Calculated properties

crystal & symmetry & case & theory & remark & result \\
\hline
monoclinic Ba3PtGa3 intermetallic & C2/m, monoclinic & - & DFT (r2SCAN) & - & nearest-neighbour Pt–Ga distance 2.56 angstrom; minimum Ga–Ga interatomic distance 2.78 angstrom; nearest-neighbour Ba–Ga distance 3.34 angstrom \\
cubic scandium ruthenium germanide (ScRu2Ge) & Fm-3m, cubic & - & DFT (r2SCAN) & - & shear elastic modulus 82 GPa; Young's modulus of elasticity 217 GPa \\
monoclinic magnesium beryllium telluride (MgBe2Te3) & Cc, monoclinic & tellurium monovacancy (V_{Te}), site 4a at 0.36 0.23 0.63 & r2SCAN+rVV10 with HSE06 band edges & further charges may be stable & number of unpaired electrons in the +2 charge state 0.00; number of unpaired electrons in the +1 charge state 1; number of unpaired electrons in the 0 charge state 0.00; number of unpaired electrons in the -1 charge state 1; number of unpaired electrons in the -2 charge state 0.00 \\
YRh4Ag & F-43m & - & DFT (r2SCAN) & - & shear elastic modulus 62.2 GPa; Young's modulus of elasticity 167 GPa; Poisson's ratio ν 0.34; crystal density 10.1 g/cm³; bulk modulus (K) 175 GPa; universal anisotropy factor A_U 0.23 \\
LiTlTeSe3 & Cmcm & - & r2SCAN+rVV10 & - & total DOS at the Fermi energy calculated with SOC 0.15 per eV per atom \\
monoclinic WNbGe2Si2 & C2/m, monoclinic & at 5 GPa & DFT (r2SCAN) & - & a-axis lattice constant 8.701 angstrom; lattice constant b 3.268 angstrom; lattice constant c 6.553 angstrom; crystal density 9.179 g/cm³; mean distance to the closest neighbouring atom 2.648 angstrom; shortest Nb nearest-neighbour distance 2.700 angstrom \\
monoclinic W2NbS4Te2 & Cm, monoclinic & at 3 GPa & HISS & - & theoretical band gap 0.0 eV \\
hexagonal Sc3Pt2Sn3 intermetallic & P-62m, hexagonal & - & PET-OMat-S (machine-learned potential) & - & average volume per atom 21 Å³ per atom \\
HfPdAgAl & F-43m & - & DFT (r2SCAN) & - & total DOS at the Fermi energy calculated with SOC 0.37 per eV per atom \\
hexagonal Ni3GeTe2 & P63/mmc, hexagonal & sheet, 2 layers & r2SCAN+rVV10 & - & E_vac − E_F 4.4 eV \\
Ra3CaTa2O9 & P-3m1 & - & r2SCAN + spin-orbit coupling & - & spin splitting of the valence band 0.00 meV; spin-splitting coefficient α_VB 0.00 eV Å; Δ_SO (conduction band) 0.25 eV; SOC-induced conduction-band spin splitting 0.00 meV; k-linear conduction-band spin-splitting coefficient 0.00 eV Å \\
monoclinic WCoYNaO6 & P21, monoclinic & - & r2SCAN+U & - & per-atom electron population of the occupied Y(4d) states 1.1; Y 4d-band center vs. VBM (occupied states) -3.47 eV; per-atom electron population of the occupied Co(3d) states 7.2; Co 3d-band center vs. VBM (occupied states) -2.53 eV; per-atom electron population of the occupied W(5d) states 3.0; W 5d-band center vs. VBM (occupied states) -4.97 eV \\
TiSi(001) (Pnma)/Bi2O2Se(112) (I4/mmm) stack & - & - & r2SCAN+rVV10 & - & shortest distance across the interface 1.90 angstrom \\
orthorhombic Sc4Ga3Sn intermetallic & Pmm2, orthorhombic & - & DFT (r2SCAN) & metallic, and in good metals electrons carry most of the heat & Pugh's ratio B/G 1.66; longitudinal acoustic velocity 5.40 km s⁻¹; sound velocity v_T (shear mode) 3.12 km s⁻¹; average elastic wave velocity v_m 3.46 km s⁻¹; Θ_D 374 K; minimum lattice thermal conductivity 0.85 W/m·K \\
C15H9ClN4O & P-1 & - & r2SCAN+rVV10 & - & splitting of the top two valence bands 0.07 eV \\
trigonal molybdenum platinum carbide (Mo2PtC) & P-3m1, trigonal & - & hybrid DFT (HSE06) & - & density of states within about 0.2 eV of the Fermi energy 0.550 states/eV per atom; average Fermi velocity 5.235 10⁵ m/s \\
monoclinic uranium vanadium selenide (UV2Se6) & C2/m, monoclinic & - & r2SCAN+rVV10 & - & unscreened plasma frequency 0.81 eV; rms band velocity at the Fermi level 1.00 ×10⁵ m/s; electrical resistivity times electron MFP 80.3 ×10⁻¹⁶ Ω m²; smallest principal plasma frequency 0.15 eV; largest principal plasma frequency 1.37 eV; resistivity scaling figure of merit ρλ for the best axis 28.5 ×10⁻¹⁶ Ω m² \\
tetragonal lanthanum ruthenium antimonide (LaRu2Sb2) & I4/mmm, tetragonal & - & DFT (r2SCAN) & - & lowest q = 0 optical phonon frequency ν_opt (minus sign if imaginary) 84.48 cm⁻¹; basal-plane resistivity due to electron-phonon scattering at room temperature 52.56 μΩ cm; phonon resistivity ρ_ph parallel to c at room temperature 15.91 μΩ cm; λ_ep 0.294; electronic mean free path ℓ at room temperature 7.505 nm \\
monoclinic Pd5Sb2Se2 & C2/m, monoclinic & - & DFT (r2SCAN) & - & hyperbolic window width 0.00 eV; interband ε_2 averaged over 800–2500 nm 52 \\
hexagonal Ti9W4Co intermetallic & P63/mmc, hexagonal & - & DFT (r2SCAN) & - & interband contribution to ε_2 at 3 eV 18; interband contribution to ε_2 at 5 eV 9.8 \\
orthorhombic In2BaS2Se2 & Cccm, orthorhombic & - & DFT-LDA & - & harmonic average of the effective mass of holes over crystal directions 0.625 m_0 \\
monoclinic potassium silver neptunium selenide (K2Ag2NpSe4) & C2/m, monoclinic & - & hybrid DFT (HSE06) & - & theoretical direct band gap 1.54 eV \\
tetragonal barium iron tantalum oxide (Ba2FeTaO6) & P4/mmm, tetragonal & -1.6% biaxial strain in the (001) plane & DFT (r2SCAN) & not the ground state & a-axis lattice constant 3.960 angstrom; lattice constant c 8.462 angstrom; crystal density 7.601 g/cm³; mean distance to the closest neighbouring atom 2.135 angstrom; shortest Fe nearest-neighbour distance 1.980 angstrom; maximum first-shell bond length around iron 2.254 angstrom \\
Zn2MnTe3 & Cmc21 & - & DFT (r2SCAN) & - & crystal density 5.32 g/cm³; energy above the lowest-energy combination of other phases 17 meV/atom; cohesive energy (E_coh) 2.72 eV atom⁻¹ \\